First-principles data

Within r2SCAN+rVV10, orthorhombic intermetallic ReAl5 (Amm2) is found to have a unit cell volume (Z = 2) of 176.3 Å³. orthorhombic intermetallic Cd2LaNi (Cmcm) was studied in PBEsol, where its unit cell volume equals 334.1 Å³ and its number of atoms in the cell equals 16. Within r2SCANh+SOC, cubic strontium lutetium bismuth oxide Sr2LuBiO6 (Fm-3m) is found to have a unit cell volume of 590.1 Å³, a number of formula units Z of 4 and a volume per atom of 14.75 Å³. Within r²SCAN, K2SnI6 (Fm-3m) is found to have a unit cell volume of 1571 Å³ and a number of formula units Z of 4. tetragonal Pb2ZnSeTe2 (I-4m2) was studied in PBEsol, where its unit cell volume equals 442.2 Å³, its number of formula units Z equals 2 and its volume per atom equals 36.85 Å³. triclinic rubidium iron bromide Rb2Fe2Br7 (P1) was studied in r2SCAN+U+rVV10, where its unit cell volume (11 atoms) equals 378.5 Å³. Within HSE06, cubic rubidium potassium magnesium fluoride RbKMg2F6 (Fm-3m) is found to have a unit cell volume of 529.6 Å³ and a number of atoms in the cell of 40. Within r²SCAN, tetragonal Ag2MgGeS4 (I-4) is found to have a unit cell volume of 357.6 Å³, a number of formula units Z of 2 and a volume per atom of 22.35 Å³. BaTeF6 (R-3) was studied in r2SCAN+rVV10, where its unit cell volume (hexagonal axes, Z = 3) equals 355.0 Å³ and its volume per atom equals 14.79 Å³. Ba3TiMoO8 (R3m) was studied in r²SCAN, where its unit cell volume (hexagonal axes) equals 655.2 Å³ and its number of formula units Z equals 3. Within r²SCAN, hexagonal manganese indium antimonide Mn3InSb5 (P6/mmm) is found to have a unit cell volume (Z = 1) of 220.2 Å³ and a volume per atom of 24.47 Å³. Within r²SCAN, cubic sodium vanadium nitride NaVN2 (Fd-3m) is found to have a unit cell volume of 547.6 Å³ and a number of formula units Z of 8.